DFT results

Ir$_5$Co (space group P4/mmm) by DFT-PBEsol => density of states within about 0.4 eV of the Fermi level 1.044 states/eV per atom, shear modulus (Hill average) 226.6 GPa, Young's modulus (Hill average) 560.7 GPa, elastic constant C11 696.0 GPa, elastic constant C12 151.4 GPa, elastic constant C13 238.3 GPa
Fe$_2$Co$_2$Cu$_5$Au$_3$ (space group Cm), lattice fixed to that of Fe$_2$Co$_2$Ni$_5$Au$_3$ by DFT (r2SCAN) => density of states within about 0.4 eV of the Fermi level 0.525 states/eV per atom, spin polarisation near the Fermi level -49.86 %, largest spin moment on one atom 3.116 μB
Y$_6$GaAs$_2$Se$_3$ (space group C2/m), As$_\text{Se}^{×}$ (site 1 of 2), simulation box of 36 atoms by DFT (LDA) => density of states within about 0.4 eV of the Fermi level 0.310 states/eV per atom
ScPdGa (space group P$\bar{6}$m2), V$_\text{Sc}^{×}$, simulation box of 36 atoms by DFT-PBEsol => density of states within about 0.4 eV of the Fermi level 0.654 states/eV per atom
Y$_4$RuNi$_3$ (space group I4/mmm), ordered I4/mmm structure with 42% unlike-atom pairs by DFT-PBEsol => density of states within about 0.4 eV of the Fermi level 0.620 states/eV per atom, energy relative to the P4/mmm order 11.39 meV/atom
Ti$_3$HfMn$_4$ (space group Fmmm), lattice fixed to that of Ti$_3$TaMn$_4$ by DFT-PBEsol (remark: doubtful: the average over energy may be far from the value at the Fermi level itself, and can even change the other way) => density of states within about 0.4 eV of the Fermi level 1.279 states/eV per atom
Sc$_2$Pt$_2$Zn (space group C2/m) by hybrid DFT (HSE06) => density of states within about 0.4 eV of the Fermi level 0.464 states/eV per atom, highest zone-centre vibration of the computed cell 270.3 cm⁻¹
MoMnGaC (space group P6$_3$mc), Si$_\text{C}$, 1 in every 8 substituted by DFT-PBEsol => density of states within about 0.4 eV of the Fermi level 0.601 states/eV per atom, spin polarisation near the Fermi level -12.59 %, net spin moment of the cell 10.9 μB, largest spin moment on one atom 1.775 μB
VGa$_3$ (space group I4/mmm) by HISS => density of states within about 0.4 eV of the Fermi level 0.139 states/eV per atom
Hf$_3$InN (space group Cmcm), Pb$_\text{In}$, 1 in every 6 substituted by DFT (r2SCAN) => density of states within about 0.4 eV of the Fermi level 0.453 states/eV per atom
SnSi6CGe6 (space group P1), neutral Ge vacancy (site 2 of 6), 28-atom cell by HISS => density of states within about 0.4 eV of the Fermi level 0.097 states/eV per atom
Hf4Si5Ge3 (space group Cm) by rMS-RPBEl => density of states within about 0.4 eV of the Fermi level 0.298 states/eV per atom
InAu2Sb (space group P-6m2), neutral In-on-Sb antisite, 32-atom cell by DFT-PBEsol => density of states within about 0.4 eV of the Fermi level 0.313 states/eV per atom
Co$_5$GaC$_2$ (space group Immm), +0.5% (001) biaxial strain by DFT (r2SCAN) (remark: doubtful: it relaxed to a cell whose proportions differ from the given one's by over 8%) => density of states within about 0.4 eV of the Fermi level 0.612 states/eV per atom, largest spin moment on one atom 1.764 μB, energy relative to the unstrained cell 0.345 meV/atom, mean in-plane stress, positive in tension 1.359 GPa
Ti2Si2MoC5 (space group P3m1), Pt substituting for Ti (site 1 of 2), 1 in 8 by WC => density of states within about 0.4 eV of the Fermi level 0.276 states/eV per atom
TiSn3Se8 (space group P2/m) by TASK => density of states within about 0.4 eV of the Fermi level 0.191 states/eV per atom
CsUAuTe$_3$ (space group Cmcm), +2.4% (010) biaxial strain by DFT (LDA) => density of states within about 0.4 eV of the Fermi level 1.180 states/eV per atom, spin polarisation near the Fermi level 98.90 %, largest spin moment on one atom 2.021 μB, energy relative to the unstrained cell 7.291 meV/atom, mean in-plane stress, positive in tension 1.358 GPa
Ti$_8$MoWRh$_6$ (space group I4/mmm) by vdW-DF3-opt1 => density of states within about 0.4 eV of the Fermi level 0.934 states/eV per atom
Ti12FeCo3 (space group C2/m), -3% biaxial strain in the (001) plane by DFT (r2SCAN) => density of states within about 0.4 eV of the Fermi level 1.087 states/eV per atom, energy relative to the unstrained cell 22.58 meV/atom, mean in-plane stress, positive in tension -7.691 GPa
DyNiSb2 (space group P4/nmm) by DFT (r2SCAN) => density of states within about 0.4 eV of the Fermi level 1.278 states/eV per atom, spin polarisation near the Fermi level -59.38 %, largest spin moment on one atom 4.644 μB
Ba$_8$RhPtAg$_2$ (space group P2/m), Rh$_\text{Ag}^{×}$, simulation box of 24 atoms by hybrid DFT (HSE06) => density of states within about 0.4 eV of the Fermi level 0.510 states/eV per atom
TiIr (space group Pmma) by DFT-PBEsol => density of states within about 0.4 eV of the Fermi level 0.793 states/eV per atom
Y$_2$IrNi$_3$Ga$_4$ (space group P$\bar{4}$m2) by DFT (r2SCAN) => density of states within about 0.4 eV of the Fermi level 0.574 states/eV per atom
Y$_8$Ru (space group P$\bar{6}$2m), B$_\text{i}^{×}$, simulation box of 27 atoms by vdW-DF-cx => density of states within about 0.4 eV of the Fermi level 1.244 states/eV per atom
discandium carbide (space group P$\bar{3}$m1) by SOGGA => density of states within about 0.4 eV of the Fermi level 0.814 states/eV per atom
HfWTi$_2$O$_8$ (space group Cmmm) by hybrid DFT (HSE06) => density of states within about 0.4 eV of the Fermi level 0.368 states/eV per atom
Hg$_2$IrCu$_3$ (space group R$\bar{3}$m) by DFT (r2SCAN) => density of states within about 0.4 eV of the Fermi level 0.391 states/eV per atom, highest zone-centre vibration of the computed cell 299.1 cm⁻¹
HfTiWAl2Ga (space group Cm), 1 + 1 superlattice by DFT-PBEsol => density of states within about 0.4 eV of the Fermi level 0.663 states/eV per atom, shear modulus (Hill average) 93.49 GPa, Young's modulus (Hill average) 232.4 GPa, highest zone-centre vibration of the computed cell 489.9 cm⁻¹, Poisson's ratio (Hill average) 0.243, longitudinal speed of sound in a polycrystal 5.534 km/s
Nb$_3$Mn$_5$Co$_3$Al (space group P3m1) by hybrid DFT (HSE06) => density of states within about 0.4 eV of the Fermi level 0.684 states/eV per atom
Ga$_6$NPAs$_4$ (space group Pm) by DFT (r2SCAN) => density of states within about 0.4 eV of the Fermi level 0.021 states/eV per atom
VMnFeGa (space group F$\bar{4}$3m), Mg$_\text{Mn}$, 1 in every 8 substituted by DFT-PBEsol => density of states within about 0.4 eV of the Fermi level 0.728 states/eV per atom, spin polarisation near the Fermi level -48.12 %, net spin moment of the cell 5.886 μB, largest spin moment on one atom 1.728 μB
WRh5 (space group Amm2), neutral Rh vacancy (site 2 of 5), 36-atom cell by hybrid DFT (HSE06) => density of states within about 0.4 eV of the Fermi level 0.773 states/eV per atom